Calculated properties

[HSE06 + spin-orbit coupling] MgZn₂WN₄ (space group I-42m, tetragonal), p-type conduction: maximum PF/τ at room temperature = 21 ×10¹⁰ W/(m K² s), maximum PF/τ at 600 K = 55 ×10¹⁰ W/(m K² s), maximum PF/τ at 900 K = 78 ×10¹⁰ W/(m K² s)